{"formula": "Zr4Ru", "sg": "I4/m, no. 87", "xc": "r2SCAN", "elastic constant (C16) [GPa]": 15.1}
{"formula": "Y6SiP2Te3", "sg": "C2/m, no. 12", "xc": "r²SCAN+rVV10", "elastic constant (C46) [GPa]": -8.7}
{"formula": "ZnO", "sg": "F-43m", "xc": "r2SCAN", "elastic constant (C11) [GPa]": 177, "elastic constant (C12) [GPa]": 138, "elastic constant (C44) [GPa]": 66.9}
{"formula": "PbCrPa2O8", "sg": "Cmmm, no. 65", "xc": "r2SCAN", "elastic constant (C11) [GPa]": 332, "elastic constant (C12) [GPa]": 16.6, "elastic constant (C13) [GPa]": 118, "elastic constant (C22) [GPa]": 236, "elastic constant (C23) [GPa]": 136, "elastic constant (C33) [GPa]": 360}
{"formula": "C14H10BrNO2", "sg": "Cc", "xc": "r²SCAN+rVV10", "elastic constant (C44) [GPa]": 6.5, "elastic constant (C55) [GPa]": 5.5, "elastic constant (C66) [GPa]": 10.8, "elastic constant (C15) [GPa]": 2.6, "elastic constant (C25) [GPa]": 0.7, "elastic constant (C35) [GPa]": -1.2}
{"formula": "Y3CoGa3Ge2", "sg": "P-62m, no. 189", "xc": "r2SCAN", "elastic constant (C11) [GPa]": 147, "elastic constant (C12) [GPa]": 50.4, "elastic constant (C13) [GPa]": 54.0, "elastic constant (C33) [GPa]": 187, "elastic constant (C44) [GPa]": 88.7}
{"formula": "In3PTe3", "sg": "Pmn2_1, no. 31", "xc": "r²SCAN+rVV10", "elastic constant (C44) [GPa]": 24.8, "elastic constant (C55) [GPa]": 26.3, "elastic constant (C66) [GPa]": 9.4}
{"formula": "YAu2Ga3", "sg": "C2/m, no. 12", "xc": "r2SCAN", "elastic constant (C11) [GPa]": 146, "elastic constant (C12) [GPa]": 84.3, "elastic constant (C13) [GPa]": 67.3, "elastic constant (C22) [GPa]": 150, "elastic constant (C23) [GPa]": 76.4, "elastic constant (C33) [GPa]": 134}
{"formula": "SrCaSn2O6", "sg": "Pmc21", "xc": "r2SCAN", "elastic constant (C44) [GPa]": 86.8, "elastic constant (C55) [GPa]": 98.2, "elastic constant (C66) [GPa]": 84.3}
{"formula": "Sc5Se4", "sg": "I4/m", "xc": "r2SCAN", "elastic constant (C16) [GPa]": 1.8}
{"formula": "MgZn2O3", "sg": "Cc", "xc": "r2SCAN", "elastic constant (C11) [GPa]": 219, "elastic constant (C12) [GPa]": 110, "elastic constant (C13) [GPa]": 92.6, "elastic constant (C22) [GPa]": 220, "elastic constant (C23) [GPa]": 92.5, "elastic constant (C33) [GPa]": 239}
{"formula": "NbV2Sb", "sg": "Ama2, no. 40", "xc": "r2SCAN", "elastic constant (C44) [GPa]": 105, "elastic constant (C55) [GPa]": 70.7, "elastic constant (C66) [GPa]": 73.9}
{"formula": "SrCuMg(PO4)2", "sg": "P-1", "xc": "r2SCAN", "elastic constant (C24) [GPa]": -11.7, "elastic constant (C25) [GPa]": 4.7, "elastic constant (C26) [GPa]": 12.8, "elastic constant (C34) [GPa]": -0.5, "elastic constant (C35) [GPa]": 16.6, "elastic constant (C36) [GPa]": 2.9}
{"formula": "B2 sodium hydride", "xc": "r2SCAN", "remark": "elastically unstable", "elastic constant (C11) [GPa]": 106, "elastic constant (C12) [GPa]": -15.0, "elastic constant (C44) [GPa]": -4.1}
{"formula": "La4RhPtAu2", "sg": "P2/m, no. 10", "xc": "r2SCAN", "elastic constant (C46) [GPa]": 10.8}
{"formula": "Ba2Rh5Ge4", "sg": "Fmmm, no. 69", "xc": "r2SCAN", "elastic constant (C11) [GPa]": 206, "elastic constant (C12) [GPa]": 55.3, "elastic constant (C13) [GPa]": 94.7, "elastic constant (C22) [GPa]": 130, "elastic constant (C23) [GPa]": 85.9, "elastic constant (C33) [GPa]": 178}
{"formula": "La3Ag3In8", "sg": "Immm, no. 71", "xc": "r2SCAN", "elastic constant (C44) [GPa]": 46.0, "elastic constant (C55) [GPa]": 32.3, "elastic constant (C66) [GPa]": 49.0}
{"formula": "RhTe2S6", "sg": "C2/m", "xc": "r²SCAN+rVV10", "elastic constant (C11) [GPa]": 31.0, "elastic constant (C12) [GPa]": 12.5, "elastic constant (C13) [GPa]": 18.9, "elastic constant (C22) [GPa]": 137, "elastic constant (C23) [GPa]": 28.9, "elastic constant (C33) [GPa]": 68.5}
{"formula": "Sn3As2S6", "sg": "P-3, no. 147", "xc": "r²SCAN+rVV10", "elastic constant (C15) [GPa]": -0.8}
{"formula": "Na3ScBr6", "sg": "P-31c, no. 163", "xc": "r²SCAN+rVV10", "elastic constant (C11) [GPa]": 28.7, "elastic constant (C12) [GPa]": 16.0, "elastic constant (C13) [GPa]": 14.4, "elastic constant (C33) [GPa]": 31.7, "elastic constant (C44) [GPa]": 9.0, "elastic constant (C15) [GPa]": 0.6}
{"formula": "FeAl3 (iron trialuminide)", "sg": "Cmcm, no. 63", "xc": "r2SCAN", "elastic constant (C44) [GPa]": 78.6, "elastic constant (C55) [GPa]": 70.5, "elastic constant (C66) [GPa]": 59.8}
{"formula": "FeCrTeO6", "sg": "P4_2nm, no. 102", "xc": "r²SCAN+U and HSE06", "elastic constant (C11) [GPa]": 274, "elastic constant (C12) [GPa]": 182, "elastic constant (C13) [GPa]": 146, "elastic constant (C33) [GPa]": 436, "elastic constant (C44) [GPa]": 114, "elastic constant (C66) [GPa]": 203}
{"formula": "BaFeBP2O9", "sg": "P-1", "xc": "r²SCAN+U", "elastic constant (C45) [GPa]": -6.7, "elastic constant (C46) [GPa]": -6.8, "elastic constant (C56) [GPa]": -1.6}
{"formula": "CsSiTe3", "sg": "Cc, no. 9", "xc": "r²SCAN+rVV10", "elastic constant (C46) [GPa]": -0.2}